DFT results

Calculations on AlLiAs2O7 (C2, no. 5) with r2SCAN yield a conventional cell volume of 237.6 Å³, a number of atoms in the cell of 22 and a volume per atom of 10.80 Å³. Calculations on Hf3TiCN3 (Pm-3m) with LDA yield a cell volume V (Z = 1) of 87.70 Å³. Calculations on Mn2SeTe (P-6m2, no. 187) with PET-OMat-S (machine-learned potential) yield a cell volume of 84.84 Å³ and a number of formula units Z of 1. With SevenNet-0 (machine-learned potential), we obtain for PbGe3O8 (Immm, no. 71) a unit cell volume of 262.9 Å³ and a number of atoms in the cell of 24. With MS-B86bl, we obtain for Sn2IrRhBa (P4/nmm, no. 129) a cell volume (10 atoms) of 232.1 Å³. With r2SCAN+rVV10, we obtain for AuCsBrCl2 (I4/mmm, no. 139) a volume of the unit cell of 614.0 Å³ and a number of atoms in the cell of 20. Calculations on TlLiCs2Cl6 (Fm-3m, no. 225) with PBEsol yield a unit cell volume of 1097 Å³ and a number of formula units Z of 4. With MACE-MPA-0 (machine-learned potential), we obtain for SnBePbTe3 (Imm2, no. 44) a cell volume (12 atoms) of 361.8 Å³. Calculations on Nb5As2Se2 (C2/m, no. 12) with r2SCAN yield a unit cell volume of 340.7 Å³, a number of formula units Z of 2 and a volume per atom of 18.93 Å³. With GFN1-xTB (tight binding), we obtain for SiGe (Cm) a unit-cell volume of 369.7 Å³, a number of formula units Z of 8 and a volume per atom of 23.11 Å³. With rSCAN, we obtain for chalcopyrite CdGeAs2 (I-42d) a unit-cell volume of 403.7 Å³ and a number of formula units Z of 4. With PET-MAD-S 1.6 (machine-learned potential), we obtain for Ga2InN2As (P3m1) a cell volume (6 atoms) of 97.45 Å³. With r2SCAN, we obtain for Ni5Sc3La2 (P4/nmm, no. 129) a unit cell volume of 375.0 Å³ and a number of atoms in the cell of 20. Calculations on PtIrP (F-43m, no. 216) with r2SCAN yield a cell volume of 177.1 Å³ and a number of formula units Z of 4. With PW91, we obtain for ScGaN2 (R-3m) a volume of the unit cell (hexagonal axes) of 128.4 Å³ and a number of formula units Z of 3. Calculations on K2RbCsO4 (C2, no. 5) with SCAN+rVV10 yield a conventional cell volume of 338.5 Å³ and a number of atoms in the cell of 16.